Within r2SCAN meta-GGA, monoclinic FeCoSn2 [#10] is found to have a total magnetic moment per atom of 0.00 Bohr magnetons per atom.
Within HSE06 hybrid DFT, the Cl-Ga pair (Cl(Te)–Ga(Cd)) in cadmium(II) telluride is found to have a metastable (+2/+1) thermodynamic transition level above the valence band edge of 1.14 eV, a metastable (+2/+1) thermodynamic transition level below the conduction band edge of 0.38 eV, a metastable (+1/0) thermodynamic transition level above the valence band edge of 0.83 eV and a metastable (+1/0) thermodynamic transition level below the conduction band edge of 0.68 eV.